Simulation summary

[DFT-r2SCAN] Li2Sr3Sn5 intermetallic (No. 63), (010) facet (remark: on (010), N next to Sr, H to Sn and Sr): ΔE‡_diss from NH3(g) (r²SCAN) = 0.48 eV, dissociation barrier of adsorbed NH3 (r2SCAN) = 1.10 eV, transition-state energy ETS for dissociative adsorption of NH3 (r²SCAN) = 0.476 eV, adsorption energy ΔE_ads of NH3 dissociated into neighboring fragments, calculated with r2SCAN = -0.34 eV
[DFT-r2SCAN] ZnGa3 (Pm-3m), (111) surface (remark: on (111), N next to Zn, H to Ga): ΔE‡_diss from NH3(g) (r²SCAN) = 1.05 eV, dissociation barrier of adsorbed NH3 (r2SCAN) = 1.40 eV, transition-state energy ETS for dissociative adsorption of NH3 (r²SCAN) = 1.054 eV